crystal  theory  valence offset (film less substrate) [eV]  conduction offset (film less substrate) [eV]
ZnSe(110) on SrS(100)  r2SCAN+rVV10 with HSE06 band edges  -0.144  -1.22